1. PuRhPdAu in Pmmm, #47: r²SCAN electrons per atom (filled shells, Pd 4d) 9.3, band centre from the Fermi level (filled shells, Pd 4d) -2.91 eV, electrons per atom (filled shells, Au 5d) 9.5, band centre from the Fermi level (filled shells, Au 5d) -4.74 eV
2. KNa3Zr2Se6 in C2/m: HSE theoretical least direct gap 2.50 eV, theoretical band gap with spin-orbit coupling 2.19 eV, theoretical least direct gap with spin-orbit coupling 2.44 eV
3. Ca2Ni0.5Co0.5WO6 in P21/c, random alloy: HSE theoretical band gap 3.61 eV
4. CoICl in Pna2_1, #33: r2SCAN+U+rVV10 hole mass (along a) 2.1 m_e, hole mass (along c) 2.9 m_e, hole mass (along b) 4.4 m_e
5. SrLaRh2O6 in Imm2, #44: r²SCAN quadrupole coupling size (La) 61.5 MHz, highest NQR line (La) 12.0 MHz, field gradient Vzz (Rh) -4.30 ×10²¹ V/m², field gradient's asymmetry (Rh) 0.39
6. MgNb2S4 in Pnnm, #58, V_Nb^0, Nb-rich limit: r²SCAN unrelaxed formation energy 4.93 eV
7. Bi(0001) with a Nb4AlC3(0001) overlayer: r2SCAN+rVV10 work of separation 1.67 J/m², shortest distance across 2.82 Å, contact potential 0.588 eV
8. Ag3Au12Al in P4/mmm, #123: r²SCAN formation energy -0.09 eV/atom